Computed values

orthorhombic Co$_{2}$Si, double counting: fixed, bands: pbesol, kelvin: 600 by PBEsol+DMFT at 600 K with a fixed double counting => relative DMFT spectral weight of the magnetic ions at the poorer gap edge (taken as 0 for no gap or a gap set by a wide band) 0.00 %, electronic heat capacity coefficient by DMFT 14.55 mJ/(mol K²)